* Sr3Cu4Zn4 in Immm: r²SCAN+rVV10 bulk modulus 55 GPa
* NaLuCd2Te4 in P-3m1: r2SCAN meta-GGA bulk modulus 34 GPa
* Sc5SiS4 in I4/m: r2SCAN meta-GGA bulk modulus 98 GPa
* La2AgCu in P4/mmm: PET-OMat-S (machine-learned potential) bulk modulus 50 GPa
* Gd2ZrO5 in Pnma: r2SCAN meta-GGA bulk modulus 125 GPa
* BiMoO4 in P-1: r2SCAN meta-GGA bulk modulus 45 GPa
* PtNi6Au in P4/mmm: PET-OMat-S (machine-learned potential) bulk modulus 198 GPa
* Co7Al12 in P-1: r2SCAN meta-GGA bulk modulus 152 GPa
* Sr2Zn3Ga5 in Ibam: r2SCAN meta-GGA bulk modulus 59 GPa
* Sc4RuCu2Ga in R-3m: SevenNet-0 (machine-learned potential) bulk modulus 101 GPa
* perovskite GdScO3: r2SCAN meta-GGA bulk modulus 177 GPa
* Sc2GaN3 in Immm: PET-OMAD-S (machine-learned potential) bulk modulus 208 GPa
* TaRuRhGa in I-4m2: PET-OMAD-S (machine-learned potential) bulk modulus 231 GPa
* Hf4CrAlN2 in P-6m2: MACE-MPA-0 (machine-learned potential) bulk modulus 128 GPa
* ordered InSe0.25S0.75 in Pm: rVV10 bulk modulus 30 GPa
* C6H20CuNiO16 in P-1: r²SCAN+U+rVV10 bulk modulus 29 GPa